Simulation summary

According to HSE06, LuYO3 in P6_3/mmc, #194 has an electronic dielectric constant of 3.58, a real part of the refractive index of 1.89, an optical birefringence of 0.038, an electronic zero-frequency reflectivity R(0) of 0.095 and an optical polarizability of 8.08 Å³ per formula unit. According to PET-OMat-S (machine-learned potential), CaAsH in P21/m (remark: without LO-TO splitting) has an ω_max(Γ) of 1870 1/cm.